First-principles data

r²SCAN+rVV10 shifted to the HSE06 gap run on yttrium scandium selenide YScSe3 (C2) finished: index of refraction at 589 nm along a principal axis tilted 26° from a = 3.04, refractive index nb at 589 nm = 3.07, refractive index (589 nm, 46° from c) = 3.16